amorphous Ge24Se65Te11 | r²SCAN+rVV10 (remark: a learned potential made the glass) | mass density ρ_m 4.34 g/cm^3
Ra2MnF6 in P-3m1, #164 | r²SCAN+U | energy above the hull (EAH) 0.0 meV per atom | crystallographic density D_x 7.14 g/cm^3 | formation energy with SOC -3.720 eV atom⁻¹
C4H11NO2 in P21/c, #14, 4.5 GPa | r²SCAN+D3(BJ) (remark: doubtful: two programs disagree under rVV10) | c lattice constant 10.01 Å
As(0001)/AgGaS2(110) interface | r²SCAN+rVV10 (remark: this method failed a lab check: work of separation) | ideal work of separation (W_sep) 0.28 J/m²